## BaSn2S5 (Pccn)
r2SCAN+rVV10 results
⟨q_Bader⟩(Ba): 1.54 e
⟨q_Bader⟩(Sn): 1.64 e
⟨q_Bader⟩(S): -0.96 e

## monoclinic AgPdHf (C2/m)
r2SCAN results
V/N: 17.6 Å3/atom

## orthorhombic TiSbO₂ (C222₁)
r2SCAN+U+rVV10 results
V/N: 15.8 Å3/atom

## hexagonal Sc₃As₂Te (P6₃/mmc)
r2SCAN results
temperature coefficient of resistivity at 300 K: 0.38 % per K
electrical resistivity at 77 K: 2.4 μΩ cm
resistivity of a 8 nm nanowire along the most favorable of the three axes at 300 K: 29 μΩ cm
current-weighted MFP at 300 K: 14 nm
Drude relaxation time at 300 K: 28 fs
electronic contribution to the thermal conductivity at 300 K (Wiedemann–Franz law): 35 W m-1 K-1

## tetragonal Ga₂CuAsSe₂ (I4̄m2), Si incorporated on the Ga sublattice (SiGa)
DD-RSH-CAM results
(1+/0) CTL above the VBM: 1.19 eV
donor ionization energy (1+/0): 0.00 eV

## triclinic C₁₅H₁₃ClNO₂PSe (P1̄)
r2SCAN+rVV10 results
electron effective mass m*: 9.70 m0

## rhombohedral CuAsS (R3̄m)
r2SCAN+rVV10 results
intraband plasma frequency: 3.90 eV
root mean square (RMS) electron velocity on the Fermi surface: 4.08 ×10⁵ m/s
electrical resistivity times electron MFP: 14.0 ×10⁻¹⁶ Ω m²
minimum plasma frequency: 3.02 eV
maximum plasma energy ħω_p: 4.27 eV
resistivity × MFP along the best axis: 11.6 ×10⁻¹⁶ Ω m²

## tetragonal NaP₃ (I4/mcm)
r2SCAN+D3(BJ)-ATM results
lowest ω_opt(Γ) (< 0 if imaginary): 34.27 cm-1